At the MACE-MPA-0 (machine-learned potential) level, Cu3Ga (space group I4/mmm) shows a unit-cell volume (Z = 2) of 101.3 Å³. According to HSE06+D3, AlGaGe2S6 (space group P312) has a unit cell volume of 206.8 Å³ and a number of formula units Z of 1. At the r2SCAN+U level, MnZrO3 (space group R-3) shows a unit cell volume (hexagonal axes) of 369.9 Å³, a number of formula units Z of 6 and a volume per atom of 12.33 Å³. At the HSE06 level, ZrSeTe (space group I212121) shows a unit cell volume (12 atoms) of 465.1 Å³. According to PET-OMat-S (machine-learned potential), Fe3Co3NiPd2 (space group P31m) has a unit cell volume (Z = 1) of 110.3 Å³ and a volume per atom of 12.26 Å³. At the r2SCANh level, Ti2Si2O7 (space group C2/m) shows a unit cell volume of 241.3 Å³ and a number of atoms in the cell of 22. According to PBE+D3(BJ), Sn3PtS8 (space group C2/m) has a unit-cell volume of 513.0 Å³, a number of atoms in the cell of 24 and a volume per atom of 21.37 Å³. At the r²SCAN level, tungstic oxide (space group Im-3) shows a cell volume (Z = 8) of 417.5 Å³. According to LAK, Lu5Ge3 (space group P6_3/mcm) has a unit-cell volume of 374.6 Å³ and a number of atoms in the cell of 16. At the PBEsol level, MnFe6Ge6 (space group P6/mmm) shows a unit cell volume of 166.2 Å³ and a number of formula units Z of 1. At the r²SCAN level, KO3Br (space group R3m) shows a volume of the unit cell (hexagonal axes, Z = 3) of 251.8 Å³ and a volume per atom of 16.79 Å³. At the r²SCAN level, Y3GeC (space group Pm-3m) shows a unit cell volume (Z = 1) of 111.2 Å³.